Calculated properties

Task: estimate the DFT (r2SCAN) result for La2Rh4InGa3 in P-4m2.
Answer: conventional cell volume 195.4 Å³, number of atoms in the cell 10 and volume per atom 19.54 Å³

Q: What does DFT (r2SCAN) give for alpha′-Ag3In in Pm-3m?
A: The conventional cell volume (Z = 1) is 73.42 Å³.